N3 Ti1 Zr2 (space group Immm, no. 71) / r2SCAN / volume per atom 11 Å^3/atom